DFT results

r²SCAN run on PtCo3Hf12 [Fm-3] finished: density = 13.98 g/cm³, mean distance to the nearest neighbour = 2.725 Å, lattice constant a = 10.61 Å, mean distance from Pt to its 12 nearest neighbours = 2.991 Å, mean distance from Co to its 12 nearest neighbours = 2.957 Å
r²SCAN run on TiIr4Pt [F-43m] finished: density = 17.91 g/cm³, mean distance to the nearest neighbour = 2.694 Å, lattice constant a = 7.213 Å, mean distance from the Ir site to its 6 nearest neighbours = 2.550 Å